compound	symmetry	functional	remark	result
orthorhombic HfSnO4	P2_12_12, #18	r2SCAN meta-GGA	-	magnetic moment 0.00 μB/formula unit
hexagonal Co4FeNi3	P-6m2, #187	WC	another spin order may be lower	magnetic moment per formula unit 10.97 μB
Fe3CoPt4	P4/mmm	N12	another spin order may be lower	net magnetic moment 11.58 μB per formula unit
WFePt6	P4/mmm	vdW-DF-cx	-	net magnetic moment 0.00 μB per formula unit
trigonal TlBaUBr6	P-31c, #163	r2SCAN+U	-	magnetic moment 3.00 μB per formula unit
rhombohedral Ca3Pm3Tl2ON	R3m, #160	r2SCAN+rVV10	4f moments left out	total spin moment per formula unit 0.00 μB
orthorhombic MgMnSi2	Pnma, #62	r2SCAN meta-GGA	-	total magnetization 0.00 μB per formula unit
orthorhombic Hf2ZrVTiN5	Imm2, #44	DFT (PBEsol)	another spin order may be lower	total magnetic moment 0.97 μB per formula unit
rhombohedral CaPbS2	R-3m, #166	r2SCAN+rVV10	-	magnetic moment per formula unit 0.00 μB
tetragonal Sc5Al2Sn	I4/mcm, #140	r2SCAN meta-GGA	-	net magnetic moment 0.00 μB per formula unit
CsZn3PI4	P3m1	r2SCAN+rVV10	-	net moment per formula unit 0.00 μB
tetragonal BeP2	I4_1/amd, #141	r2SCAN meta-GGA	-	magnetic moment 0.00 μB per formula unit
double perovskite La2CoTiO6	-	r2SCAN+U	-	magnetic moment 0.00 μB/formula unit
orthorhombic LuFeO3	Pnma, #62	r2SCAN meta-GGA	-	total magnetic moment 0.00 μB/formula unit
orthorhombic TiSnO4	Pbca, #61	r2SCAN meta-GGA	-	total magnetic moment per formula unit 0.00 μB
Zr3AlN	Cmcm	r2SCAN meta-GGA	-	total spin moment per formula unit 0.00 μB
cubic Rh2CoGa	Fm-3m, #225	DFT (PBE)	-	total spin moment per formula unit 2.98 μB
tetragonal SrSnN2	I-42d, #122	r2SCAN+rVV10	-	net magnetic moment 0.00 μB per formula unit
LiB2CN	Pbcm	r2SCAN+rVV10	-	total spin moment 0.00 μB/formula unit
orthorhombic ZrTe5	Cmcm, #63	DFT (PBE)	-	magnetic moment 0.00 μB/formula unit
PuMnRuSi2	I-4m2	r2SCAN meta-GGA	-	total spin moment 0.00 μB per formula unit
HgCd3In2As2S4	Pm	HSE06 hybrid DFT	-	magnetic moment per formula unit 0.00 μB
LiMgZrAl	F-43m	r2SCAN meta-GGA	-	net moment 0.00 μB/formula unit
orthorhombic Cr5Rh6Zn	Immm, #71	r2SCAN meta-GGA	-	total magnetization 0.00 μB per formula unit
cubic Pt2MnGa	Fm-3m, #225	WC	another spin order may be lower	total magnetic moment 4.03 μB per formula unit
tetragonal LaThCN	P4/nmm, #129	r2SCAN meta-GGA	-	total magnetic moment 0.00 μB/formula unit
orthorhombic Co4GeSi	Pmc2_1, #26	DFT (PBEsol)	another spin order may be lower	total magnetic moment per formula unit 1.17 μB
Cs2LiVO4	I-4	r2SCAN meta-GGA	-	total spin moment 0.00 μB/formula unit
VMo2P3	P-6m2	r2SCAN meta-GGA	-	total spin moment 0.00 μB/formula unit
MgMo2O5	Cmcm	r2SCAN+U	-	magnetic moment 0.00 μB per formula unit
triclinic Ca2(PF6)2ClF	P-1, #2	HSE06 hybrid DFT	-	magnetic moment 0.00 μB/formula unit
SrMn4O6	P-4m2	PBE+U	-	magnetic moment 0.00 μB per formula unit